{"formula": "In2CrFe3O9", "sg": "Ama2", "xc": "PBE+U", "volume of the unit cell (60 atoms) [Å³]": 706.2}
{"formula": "anatase-type ZrO2", "sg": "I41/amd", "xc": "DFT (r2SCAN)", "volume of the unit cell [Å³]": 172.6, "number of atoms in the cell": 12}
{"formula": "Ni3Al", "sg": "P63/mmc", "xc": "DFT (PBEsol)", "volume of the unit cell [Å³]": 87.31, "number of atoms in the cell": 8, "volume per atom [Å³]": 10.91}
{"formula": "AlBN2", "sg": "No. 156", "xc": "MACE-MPA-0 (machine-learned potential)", "unit cell volume [Å³]": 66.03, "number of atoms in the cell": 8}
{"formula": "Al3BP4", "sg": "R3m", "xc": "DFT (PBEsol)", "unit-cell volume (hexagonal axes, 24 atoms) [Å³]": 437.7}
{"formula": "CdZn2SSe2", "sg": "I-4m2", "xc": "DFT (PBEsol)", "conventional cell volume (12 atoms) [Å³]": 276.8}
{"formula": "Ir2NiSi6", "sg": "No. 139", "xc": "DFT (PBEsol)", "conventional cell volume [Å³]": 260.7, "number of formula units Z": 2}
{"formula": "Tl2Te5O13", "sg": "No. 2", "xc": "r²SCAN+rVV10", "volume of the unit cell [Å³]": 596.4, "number of atoms in the cell": 40, "volume per atom [Å³]": 14.91}
{"formula": "Heusler ScPt2In", "xc": "DFT (r2SCAN)", "cell volume (16 atoms) [Å³]": 280.6}
{"formula": "BiSbTe3", "sg": "No. 160", "xc": "PBE+D3(BJ)", "volume of the unit cell (hexagonal axes) [Å³]": 484.9, "number of formula units Z": 3}
{"formula": "Ba2Rh", "sg": "No. 225", "xc": "DFT (r2SCAN)", "volume of the unit cell (12 atoms) [Å³]": 422.8}
{"formula": "magnesium telluride", "sg": "No. 166", "xc": "r²SCAN+D4", "unit cell volume (hexagonal axes) [Å³]": 400.8, "number of atoms in the cell": 12}
{"formula": "NbRh2Pd", "sg": "No. 123", "xc": "WC", "cell volume [Å³]": 58.35, "number of atoms in the cell": 4}
{"formula": "TaW3", "sg": "Cmmm", "xc": "PET-OMAD-S (machine-learned potential)", "unit cell volume (Z = 2) [Å³]": 129.0}
{"formula": "K3HCl2", "sg": "No. 71", "xc": "r²SCAN+rVV10", "cell volume V [Å³]": 337.7, "number of formula units Z": 2}
{"formula": "hexagonal Laves phase ScOs2", "xc": "RPBE", "volume of the conventional unit cell (12 atoms) [Å³]": 204.1}
{"formula": "YNiAg", "sg": "Cmcm", "xc": "hybrid DFT (HSE06)", "cell volume V (12 atoms) [Å³]": 228.0}
{"formula": "Ru5Au", "sg": "No. 123", "xc": "DFT (r2SCAN)", "conventional cell volume (Z = 1) [Å³]": 85.24, "volume per atom [Å³]": 14.21}
{"formula": "KCr20S32", "sg": "No. 10", "xc": "DFT (r2SCAN)", "unit cell volume [Å³]": 1027, "number of atoms in the cell": 53, "volume per atom [Å³]": 19.38}
{"formula": "Cs2La2SnPbF12", "sg": "No. 143", "xc": "DFT (PBEsol)", "cell volume [Å³]": 306.8, "number of atoms in the cell": 18, "volume per atom [Å³]": 17.04}
{"formula": "Fr3P2Cl9", "sg": "No. 164", "xc": "r²SCAN+rVV10", "volume of the conventional unit cell [Å³]": 418.7, "number of formula units Z": 1}
{"formula": "CuSbTe2", "sg": "R3m", "xc": "DFT (r2SCAN)", "volume of the conventional unit cell (hexagonal axes, 12 atoms) [Å³]": 379.8}
{"formula": "C8H20Cu3N2O14P4", "sg": "No. 2", "xc": "r²SCAN+rVV10", "volume of the conventional unit cell (Z = 1) [Å³]": 469.7, "volume per atom [Å³]": 9.210}
{"formula": "Y2SeTe2", "sg": "No. 38", "xc": "optB86b-vdW", "cell volume V (Z = 2) [Å³]": 352.5}